Na2CS3 (sodium trithiocarbonate) [C2/c, No. 15], (10-1)-oriented surface by r²SCAN -> surface energy 0.13 J/m2
ScYGeO5 (100) surface [C2/c, No. 15], top layer O, then O and YScGeO by r²SCAN -> surface energy 0.70 J/m2
C2H6K3O8P [P-1], (1-10) surface, ending in H (out of HO) over half a plane of H2O2, O (out of HO), H (out of HO), K, half a plane of H2O2, KH, O (out of HO) and O by r²SCAN+rVV10 -> surface energy 0.38 J/m2
Mg3Ir3Si8 [F-43m], (110) surface, ending in MgSi2 over 2 Ir and 4 Si by r²SCAN -> surface energy 1.47 J/m2